{"formula": "C₄H₈N₁₀O₄", "sg": "P2₁/c, No. 14", "xc": "HSE06", "theoretical band gap [eV]": 5.14}
{"formula": "LiMnNpS₄ (lithium manganese neptunium sulfide)", "sg": "C2/c, No. 15", "xc": "HSE06", "theoretical band gap [eV]": 0.87}